| compound | space group | method | r2SCAN+SOC band gap [eV] | measured |
|---|---|---|---|---|
| ordered In₀.₅Al₀.₅P | P4̄m2 | r2SCAN with spin-orbit coupling | 1.86 | In0.5Al0.5P (alloy, F-43m): smallest direct gap = 2.61 eV (film, 6e+17 carriers per cm³, p-type cladding layer in laser structure, photoreflectance) |